Calculations on a 2D form of FeCl2 (iron dichloride) (two monolayers in the same orientation, chlorine above iron) with rev-vdW-DF2 yield a N(E) within ~0.2 eV of E_F of 0.804 states/eV per atom, a spin polarization near the Fermi level of -100 %, a max. atomic spin moment m_s of 3.498 μB and a binding energy per unit area between the two layers of 0.229 J/m^2.
With r²SCAN, we obtain for intermetallic FePt3Cu (C2/c) a main component V_zz of the EFG tensor at Fe of -2.44 ×10²¹ V/m², a main component V_zz of the EFG tensor at Cu of -2.02 ×10²¹ V/m², an asymmetry parameter of the electric field gradient at Cu of 0.17, an absolute value of eQV_zz/h at the copper nucleus of 10.8 MHz and a position of the highest-frequency peak in the copper NQR spectrum of 5.40 MHz.
With r²SCAN, we obtain for the (100) surface of Mg3V2Al18 (Fd-3m) (ending in 4 Al over Al) a work function φ of 4.2 eV.
Calculations on Y3Au2Si4 (C2/m) with r²SCAN yield a ΔE_f of -0.9 eV per atom.
Calculations on fluorite-type NiSi2(110) on top of tetragonal MgSiAs2(100), lattice match 2 with r2SCAN+rVV10 yield a shortest interfacial contact distance of 2.31 Å and an interfacial dipole shift of -0.0568 eV.
Calculations on CaCdV2O7 (calcium cadmium vanadium oxide) (C2) with r²SCAN yield a Hill shear modulus of 30.23 GPa, a Hill Young's modulus E_H of 81.22 GPa, a ν_H of 0.343, a v_L (polycrystal) of 5.738 km/s and a transverse sound velocity v_t of the polycrystalline aggregate of 2.803 km/s.
With r²SCAN, we obtain for La4Au (I4/mmm) an atomic volume of 34 Å^3/atom.
Calculations on wurtzite InSb (P63mc) (-1.2% uniaxial strain along [0001]) with MS-PBEl yield an E_strained − E_unstrained of 0.960 meV atom⁻¹ and a tension-positive uniaxial stress of -0.684 GPa.
Calculations on Pb3SnS4 (lead tin sulfide) (Cmmm) with HSE06 yield a calculated E_gap of 0.3 eV.
With r2SCAN+rVV10, we obtain for Bi3Te4O10Cl5 (C2/m) an energy above the convex hull of 10 meV atom⁻¹, a cohesive energy E_c of 3.64 eV per atom, a density ρ of 6.03 g/cc and an E_form (SOC) of -1.168 eV per atom.
Calculations on intermetallic La5AgSn3 (P6_3/mcm) with r²SCAN yield a volume dependence of the magnetic moment, ∂ln m/∂ln V of 0.14 and a modulus of hydrostatic compression of 51.3 GPa.
With HSE12s, we obtain for intermetallic Mo3Rh2Pt (P4/mmm) (with the lattice vectors of V3Rh2Pt) a calculated E_gap of 0.0 eV.